Calculated properties

rev-vdW-DF2 gives In4B2As3Sb3 in P3m1 a unit cell volume (12 atoms) of 331.1 Å³.

PBE gives potassium tetrathioantimonate in Cmc21 a unit cell volume (Z = 4) of 984.3 Å³ and a volume per atom of 30.76 Å³.

r2SCANh predicts that Ba12Sr4Ti15SnO48 in R3m has a unit cell volume (hexagonal axes) of 3048 Å³ and a number of formula units Z of 3.

BLYP predicts that YPd2Ga in Fm-3m has a unit cell volume of 308.5 Å³ and a number of atoms in the cell of 16.

rev-vdW-DF2 gives WMoTe4 in P-6m2 a unit cell volume of 154.0 Å³ and a number of formula units Z of 1.

PBEsol predicts that KTlO2 in R-3m has a unit cell volume (hexagonal axes, Z = 3) of 187.5 Å³.

r2SCAN predicts that ZrTi2Bi in Cmcm has a unit cell volume of 334.4 Å³ and a number of formula units Z of 4.

r2SCAN predicts that Ca3SeO6 in R-3 has a unit cell volume (hexagonal axes, 30 atoms) of 367.7 Å³ and a volume per atom of 12.26 Å³.

PBE predicts that Rb3GdI6 in P21/c has a unit cell volume (20 atoms) of 1023 Å³.

r2SCAN+U predicts that BaFeO3 in C2/c has a unit cell volume of 270.4 Å³ and a number of atoms in the cell of 20.

PBEsol predicts that B7PSb6 in I-4m2 has a unit cell volume (28 atoms) of 470.8 Å³ and a volume per atom of 16.81 Å³.

PET-MAD-S 1.6 (machine-learned potential) predicts that Zn4P2ClI in R-3m has a unit cell volume (hexagonal axes) of 469.2 Å³, a number of formula units Z of 3 and a volume per atom of 19.55 Å³.

HSE06 predicts that Ga6P2AsSb3 in P3m1 has a unit cell volume of 298.2 Å³ and a number of formula units Z of 1.

PBEsol predicts that Mn2Co3Au3 in P-4m2 has a unit cell volume of 108.2 Å³ and a number of atoms in the cell of 8.

PBE gives PbSrHfSnO6 in Pmmm a unit cell volume (10 atoms) of 141.4 Å³.

r2SCAN predicts that Na4IrO4 in Pmmm has a unit cell volume (Z = 1) of 135.4 Å³.

PET-OMAD-S+D3(BJ) (machine-learned potential) predicts that BaSrTi2O6 in Amm2 has a unit cell volume of 238.7 Å³ and a number of atoms in the cell of 20.

r2SCAN+U predicts that Rb2NaFeOF5 in I4mm has a unit cell volume of 295.6 Å³ and a number of atoms in the cell of 20.

r2SCAN+D3(BJ) predicts that Mg3La2LuN3O3 in C2/m has a unit cell volume (24 atoms) of 339.4 Å³.

r2SCAN predicts that Ca2PbN2 in P42/mbc has a unit cell volume (Z = 8) of 714.4 Å³ and a volume per atom of 17.86 Å³.

HISS predicts that Mn4Pd3Ni in P4/mmm has a unit cell volume (Z = 1) of 121.1 Å³ and a volume per atom of 15.14 Å³.

r2SCAN gives ThRhAu in P4/nmm a unit cell volume (6 atoms) of 126.1 Å³.

r2SCAN gives Mo2B3 in Cmcm a unit cell volume (20 atoms) of 187.0 Å³ and a volume per atom of 9.350 Å³.

PBEsol gives CaYPS in R3m a unit cell volume (hexagonal axes, Z = 3) of 269.4 Å³.